HSE06 hybrid DFT run on TlNa3O2 (space group Pnma) finished: calculated band gap = 2.72 eV